InV2O5 (Cmcm) was studied in HSE06 (remark: the magnetic order is undecided), where its net magnetic moment equals 3.00 μB/formula unit. Th₃AsN₃ (R3̄) was studied in r2SCAN, where its total spin moment per formula unit equals 0.00 μB. Within HSE06, Ca2ZnWO6 (I4/m) is found to have a net moment of 0.00 μB/formula unit. Within PBEsol, Na₂Au₂Zn (I4/mmm) is found to have a net magnetic moment of 0.00 μB/formula unit. C₉H₁₆ClCuNO₈ (P1̄) was studied in r2SCAN+rVV10, where its magnetic moment equals 1.00 μB per formula unit. Sr2Bi2S5 (Pnma) was studied in r2SCAN+rVV10, where its total spin moment equals 0.00 μB/formula unit. Within r2SCAN, Heusler ScPt₂In is found to have a magnetic moment of 0.00 μB/formula unit. Mn₂Co₄AlSi (R3̄m) was studied in HSE06, where its magnetic moment equals 12.76 μB/formula unit. Within r2SCAN, cubic Ca₃N₂ is found to have a total magnetic moment of 0.00 μB per formula unit. Within PBEsol, UMg15Hf15VB64 (P6/mmm) (remark: the magnetic order is undecided) is found to have a total magnetic moment per formula unit of 0.90 μB. Within r2SCAN, CeCo₁₂B₆ (R3̄m) is found to have a net magnetic moment of 8.84 μB per formula unit. Within HSEsol, Rb₃BiS₃ (P2₁3) is found to have a total spin moment per formula unit of 0.00 μB. Within r2SCAN, Lu₄Te₅ (P6₃/mmc) is found to have a total spin moment of 0.00 μB per formula unit. Within r2SCAN+rVV10, TaN2H2 (R3m) (remark: the magnetic order is undecided) is found to have a magnetic moment of 0.00 μB per formula unit. Within r2SCAN+rVV10, CuMg₂GaS₄ (Pmn2₁) is found to have a total magnetic moment of 0.00 μB per formula unit. Within r2SCAN+rVV10, Cs₂HgP₄O₁₂ (I4̄) is found to have a total magnetic moment of 0.00 μB per formula unit. Within PBE+U, V3Fe2PbO8 (Ama2) (remark: another spin order may be lower) is found to have a net magnetic moment of 0.99 μB per formula unit. Within r2SCAN, LiBaHS (P4/nmm) is found to have a magnetic moment of 0.00 μB/formula unit. Sn₂Mn₂S₃Te (Pm) was studied in PBEsol, where its total spin moment per formula unit equals 0.00 μB. Within r2SCAN+rVV10, CdSc2Te4 (Fd-3m) is found to have a magnetic moment of 0.00 μB per formula unit. BaLaFe₂O₆ (P4/mmm) was studied in r2SCAN+U (remark: the magnetic order is undecided), where its total spin moment per formula unit equals 9.0 μB. Pr₂Zr₂O₅S₂ (I4/mmm) was studied in MS-PBEl (remark: another spin order may be lower), where its magnetic moment per formula unit equals 4.00 μB. CuGaAl (F4̄3m) was studied in r2SCAN, where its total spin moment equals 0.00 μB per formula unit. Within r2SCAN+rVV10, Cs₆SBr₄ (R3̄c) is found to have a magnetic moment of 0.00 μB per formula unit.